amorphous Zn53Al24In23 oxide was studied in r2SCAN+rVV10 (remark: a learned potential made the glass), where its vibrational entropy at 300 K equals 2.53 k_B per atom and its zero-point energy equals 66.6 meV/atom. Within PBEsol+DMFT, FeTi2Si2 in Immm (+3% [001]/[010] shear strain) is found to have an electronic heat capacity coefficient γ of 10.740 mJ/(mol K²).